Compound	Space group	Theory	Result
ThRu3	P4/mbm	DFT-r2SCAN	total spin moment 0.00 μB/formula unit
HgGeTeO6	P312	DFT-r2SCAN	total magnetic moment per formula unit 0.00 μ_B
TaV2B4	Immm	DFT-PBE	magnetic moment per formula unit 0.00 μB
UNi2Si2	P4/nmm	DFT-r2SCAN	magnetic moment per formula unit 0.00 μB